Calculated properties

crystal & space group & functional & remark & result \\
\hline
GaIn2AsSb2 & Imm2 & DFT-PBEsol & - & unit cell volume 364.0 Å³; number of formula units Z 2; volume per atom 30.33 Å³ \\
ReWMo2Se8 & Imm2 & GFN1-xTB (tight binding) & doubtful: it relaxed to a cell whose proportions differ from the given one's by over 8% & unit cell volume 464.2 Å³; number of formula units Z 2 \\
monoclinic Li$_4$MnFe$_3$As$_4$O$_{16}$ & Pm & DFT (r2SCAN) & not the ground state & unit cell volume 313.8 Å³; number of formula units Z 1 \\
Na3InCl6 & R3 & DFT-PBEsol & - & unit cell volume (hexagonal axes, 30 atoms) 743.3 Å³ \\
hexagonal La$_3$Mg$_2$Rh$_3$ & P6$_3$/mcm & DFT (r2SCAN) & - & unit cell volume (Z = 2) 362.9 Å³ \\
CeAg3F7 & Cm & DFT (r2SCAN) & - & unit cell volume (Z = 2) 356.4 Å³ \\
scheelite-type caesium pertechnetate & I4$_1$/a & DFT-PBEsol & - & unit cell volume 497.9 Å³; number of atoms in the cell 24 \\
Ba2SeH2 & I4/mmm & DFT (LDA) & - & unit cell volume (10 atoms) 224.1 Å³ \\
Pb2Zn3S2Se3 & R3m & DFT-PBEsol & - & unit cell volume (hexagonal axes) 786.7 Å³; number of atoms in the cell 30 \\
Cu3Mn & R-3m & DFT-PBEsol & not the ground state & unit cell volume (hexagonal axes, Z = 3) 141.5 Å³ \\
tetragonal ScIrFeB$_2$ & I-4m2 & DFT (LDA) & doubtful & unit cell volume 108.5 Å³; number of formula units Z 2 \\
orthorhombic Ac$_2$Cu & Pnma & r2SCAN+rVV10 & - & unit cell volume (12 atoms) 404.9 Å³ \\
tetragonal TlBr$_2$ & I4$_1$/a & DFT-PBE & - & unit cell volume 946.8 Å³; number of formula units Z 8; volume per atom 39.45 Å³ \\
cubic BeLa$_3$PS$_4$ & P-43m & DFT-PBEsol & - & unit cell volume 224.1 Å³; number of atoms in the cell 9 \\
orthorhombic bromine(III) fluoride & Cmc2$_1$ & r2SCAN+rVV10 & - & unit cell volume 238.6 Å³; number of atoms in the cell 16 \\
hexagonal K$_2$TiH$_6$ & P-62m & DFT (r2SCAN) & - & unit cell volume 102.4 Å³; number of formula units Z 1; volume per atom 11.38 Å³ \\
cubic La$_4$HgTe$_3$ & Pm-3m & r2SCAN+rVV10 & - & unit cell volume (Z = 1) 269.2 Å³; volume per atom 33.65 Å³ \\
trigonal ScInN$_2$ & P3m1 & optB88-vdW & - & unit cell volume 61.19 Å³; number of formula units Z 1 \\
trigonal Hg$_2$PtCu$_3$ & P-3m1 & DFT (r2SCAN) & - & unit cell volume (Z = 1) 90.34 Å³ \\
tetragonal NbCoSi & P4/nmm & TPSS & - & unit cell volume 79.98 Å³; number of formula units Z 2; volume per atom 13.33 Å³ \\
Mg2SbN3 & C2/m & hybrid DFT (HSE06) & - & unit cell volume 254.4 Å³; number of atoms in the cell 24; volume per atom 10.60 Å³ \\
monoclinic Cs$_4$AgCdSnSb & Cm & r2SCAN+rVV10 & - & unit cell volume 683.2 Å³; number of formula units Z 2 \\
tetragonal YTiRuAg & P4mm & r2SCAN+SOC & - & unit cell volume (Z = 1) 74.59 Å³ \\
monoclinic osmium tetraphosphide & P2$_1$/c & DFT (r2SCAN) & - & unit cell volume (Z = 4) 315.8 Å³ \\